First-principles data

## bismuth octaborate (Bi2B8O15) (space group P-1), holes
HSE06 with spin–orbit coupling results
Seebeck coefficient at 600 K (doping 1e+18 per cm³): 615 μV/K
Seebeck coefficient at 600 K (doping 1e+19 per cm³): 417 μV/K
Seebeck coefficient at 600 K (doping 1e+20 per cm³): 221 μV/K
Seebeck coefficient at 600 K (doping 1e+21 per cm³): 64 μV/K